First-principles data

Within PBE, MoPb2 in P6422 is found to have a unit cell volume of 203.0 Å³ and a number of atoms in the cell of 9. AlBAs2 in P-6m2 was studied in PBE+D3(BJ), where its unit cell volume equals 83.55 Å³ and its number of formula units Z equals 1. Ge2 Ir1 La1 Sn1 in I4mm was studied in PET-OMat-S (machine-learned potential), where its unit cell volume (Z = 2) equals 221.4 Å³ and its volume per atom equals 22.14 Å³. Within LAK, MgPb5Se6 in R32 is found to have a unit cell volume (hexagonal axes, 36 atoms) of 1285 Å³ and a volume per atom of 35.69 Å³.